HSEsol gives BeTe in F-43m a computed energy gap of 2.53 eV. In experiments on it, the band gap is 2.8 eV (zinc blende, 300 K, indirect, optical reflection). r2SCAN gives Ca$_{5}$Ni$_{2}$As in I4/mcm, #140 (remark: metallic, and in good metals electrons carry most of the heat) a Pugh's ductility index (B/G) of 1.86, a longitudinal wave speed c$_{L}$ of 4.65 km/s, a v$_{t}$ of 2.60 km/s, an average speed of sound of 2.89 km/s, a θ$_{Debye}$ of 294 K and a minimum lattice thermal conductivity of 0.64 W/(m K). r2SCAN predicts that B29P in P1 (no spin) has an E$_{f}$ of 0.00 eV atom⁻¹. r2SCAN gives Sc$_{4}$Ru$_{2}$LiCu in P4/mmm, #123 (1/1 SL) a crystal density of 5.551 g/cc, a mean NN distance of 2.792 Å, a lattice parameter a of 4.574 Å, a c of 6.470 Å, an average distance from Cu to its 8 nearest neighbors of 2.783 Å and an average distance from Li to its 8 nearest neighbors of 2.819 Å. r2SCAN+rVV10 gives VO$_{2}$Cl in Pnma, #62 a crystal density of 2.97 g/cc, a ΔE vs. competing phases of 1 meV atom⁻¹ and a cohesive energy E$_{c}$ of 5.15 eV atom⁻¹. When VO2Cl (phase not stated) is measured, the density is 2.29 g/cm³ (293 K, pycnometry). r2SCAN predicts that HfZrZnAl in I$\bar{4}$m2, #119 has a V$_{zz}$(Hf) of 10.2 ×10²¹ V/m², an electric field gradient asymmetry η at the hafnium nucleus of 0.00, a magnitude of the Hf quadrupole coupling constant of 832 MHz, a highest NQR transition frequency for Hf of 178 MHz, a V$_{zz}$(Zr) of 3.80 ×10²¹ V/m² and an electric field gradient asymmetry η at the zirconium nucleus of 0.00. r2SCAN predicts that La2PdPt4Al3 in P-4m2 has a Drude plasma frequency of 3.59 eV, an RMS Fermi velocity of 4.96 ×10⁵ m/s, a ρλ of 20.1 ×10⁻¹⁶ Ω m², an ω$_{p}$,min of 2.98 eV, a highest plasma frequency ω$_{p}$ in any direction of 3.85 eV and a ρ × λ (best axis) of 16.9 ×10⁻¹⁶ Ω m². r2SCAN+rVV10 predicts that C22H28Cl6O2Sn2 in P-1 has a computed minimum direct band gap with spin-orbit coupling of 3.02 eV. PBEsol gives ZrV$_{2}$C in P6$_{3}$/mmc, #194 (remark: without LO-TO splitting) a highest optical phonon frequency at Γ of 694 cm^-1. r2SCAN gives a neutral indium-on-aluminum antisite defect (site 2 of 3) in Sr$_{2}$Zn$_{3}$InAl$_{4}$ in P$\bar{4}$m2, #115 (simulation box of 30 atoms) a mean outward NN displacement Δr around the defect of 0.091 Å and a maximum host-atom displacement Δr$_{max}$ of 0.092 Å. r2SCAN predicts that Zn$_{2}$VIO$_{7}$ in Pc, #7 has a low-frequency dielectric constant of 13.7. r2SCAN gives Nb$_{2}$PtS$_{5}$ in C2/m, #12 an electronic density of states at the Fermi level N(E$_{F}$) of 0.12 per eV per atom. HSE06 gives KY$_{4}$Cu$_{3}$W$_{8}$O$_{32}$ in C2, #5 a net spin moment of 0.00 μB per atom. r2SCAN shifted to the HSE06 gap predicts that LiAm$_{3}$TaO$_{6}$ in R$\bar{3}$c, #167 has a long-wavelength refractive index of 2.98, an optical dielectric constant of 8.86, a n at 589 nm of 3.40, a birefringence in the long-wavelength limit of 0.081, a double refraction for 589 nm light of 0.254 and a photon energy hν at the 1 per micron onset of direct absorption of 1.45 eV. r2SCAN gives Mg$_{2}$Pd$_{3}$Sn in Cmmm, #65 a colour parameter L* of 76, a redness (a*) of 8, a CIE 1976 b* coordinate of 9 and a metric chroma C*$_{ab}$ of 12. r2SCAN+rVV10 shifted to the HSE06 gap gives Cs2BrF in P4/nmm a long-wavelength refractive index of 1.60, an optical dielectric constant of 2.55, a n at 589 nm of 1.62, a birefringence in the long-wavelength limit of 0.005, a double refraction for 589 nm light of 0.006 and a V$_{d}$ of 42. HSE06 gives PaHCl in R$\bar{3}$m, #166 a maximum absolute site-projected moment within Pa spheres of 0.54 μB. r2SCAN+U+rVV10 predicts that Mn$_{3}$PdO$_{8}$ in R$\bar{3}$m, #166 has a V$_{zz}$(Mn) of 2.11 ×10²¹ V/m², an electric field gradient asymmetry η at the manganese nucleus of 0.14, a magnitude of the Mn quadrupole coupling constant of 16.8 MHz and a highest NQR transition frequency for Mn of 5.03 MHz. rVV10 gives C16H14IN3Te2 in P1 an E$_{f}$ of 0.04 eV atom⁻¹. r2SCAN+rVV10 predicts that ZrNbTe5 in P21/m (no spin) has a mean atomic volume of 28.7 Å³/atom. r2SCAN+rVV10 predicts that Cs$_{4}$Ce$_{3}$YSe$_{8}$ in R$\bar{3}$m, #166 has an avg. Bader vol. (Cs) of 38.3 Å³, an avg. Bader vol. (Ce) of 21.6 Å³, an avg. Bader vol. (Y) of 15.8 Å³ and an avg. Bader vol. (Se) of 39.2 Å³. r2SCAN+rVV10 predicts that CsPuP$_{2}$S$_{7}$ in P2$_{1}$/c, #14 has an avg. Bader vol. (Cs) of 37.6 Å³, an avg. Bader vol. (Pu) of 20.4 Å³, an avg. Bader vol. (P) of 10.0 Å³ and an avg. Bader vol. (S) of 29.7 Å³. r2SCAN predicts that HfNb$_{2}$P (010) in Cmcm, #63 (film thickness 4.9 Å) has a surface energy of 2.35 J m-2. r2SCAN+rVV10 predicts that KYS$_{2}$ in R$\bar{3}$m, #166 has a hole effective mass in the ab plane of 0.64 m_0 and a hole effective mass along c of 3.7 m_0. r2SCAN+rVV10 gives Li$_{2}$RuBr$_{6}$ in P$\bar{3}$1m, #162 an energy above the convex hull of 0.0 meV atom⁻¹, a cohesive energy E$_{c}$ of 3.06 eV atom⁻¹ and a crystal density of 4.40 g/cc. HSE06 gives Be4AlO4N in R-3m a computed minimum direct band gap of 7.04 eV. r2SCAN predicts that K2BaCr2O8 in R-3m has a u$_{rms}$ of K along c at 298 K of 0.120 Å, an rms vibrational amplitude of potassium in a direction perpendicular to c at 298 K of 0.134 Å, a u$_{rms}$ of Ba along c at 298 K of 0.092 Å, an rms vibrational amplitude of barium in a direction perpendicular to c at 298 K of 0.208 Å, a u$_{rms}$ of Cr along c at 298 K of 0.099 Å and an rms vibrational amplitude of chromium in a direction perpendicular to c at 298 K of 0.105 Å. HSE06 predicts that Tb$_{2}$Hf$_{2}$O$_{7}$ pyrochlore (remark: 4f levels left out) has a computed energy gap of 4.80 eV. PBEsol predicts that CaGa$_{3}$Al in I4mm, #107 (P = 2 GPa) has a mean atomic volume of 19.3 Å³/atom. r2SCAN+rVV10 predicts that non-crystalline HfO$_{2}$/Ga$_{2}$O$_{3}$-doped ZnO (20.7 mol% HfO$_{2}$ and 3.6 mol% Ga$_{2}$O$_{3}$) (remark: a learned potential made the glass) has a volumetric mass density of 6.37 g/cc. r2SCAN+SOC gives holes in Sn(BF4)2 in C2/m a S at carrier concentration 1e+18 cm⁻³ and T = 300 K of 693 uV/K, a S at carrier concentration 1e+19 cm⁻³ and T = 300 K of 494 uV/K, a S at carrier concentration 1e+20 cm⁻³ and T = 300 K of 296 uV/K and a S at carrier concentration 1e+21 cm⁻³ and T = 300 K of 106 uV/K. r2SCAN predicts that PdPtIn2 in Fm-3m has an absorptive part of the interband relative permittivity at 0.5 eV of 33, an absorptive part of the interband relative permittivity at 0.75 eV of 7.4, an absorptive part of the interband relative permittivity at 1 eV of 3.8, an absorptive part of the interband relative permittivity at 1.25 eV of 2.5, an absorptive part of the interband relative permittivity at 1.5 eV of 1.7 and an absorptive part of the interband relative permittivity at 2 eV of 5.8.